DFT results

| Formula | Symmetry | Theory | Hole mass within layers [m_e] | Hole density of states mass [m_e] | Effective density of valence states at 300 K [per cm³] | Distance to the next valence band of its spin [eV] | Distance to the valence top of the other spin [eV] |
|---|---|---|---|---|---|---|---|
| Mn5CrO12 | C2/m, no. 12 | r²SCAN+U+rVV10 | 1.7 | 5.7 | 3.4e+20 | 0.29 | 0.52 |